According to DD-RSH-CAM with spin-orbit coupling, GaSbO$_{4}$ [I4$_{1}$md] has a calculated excess of the least direct gap over the band gap by DD-RSH-CAM of 0.00 eV.
According to DD-RSH-CAM with spin-orbit coupling, LiInO$_{2}$ [R$\bar{3}$m] has a calculated excess of the least direct gap over the band gap by DD-RSH-CAM of 0.10 eV.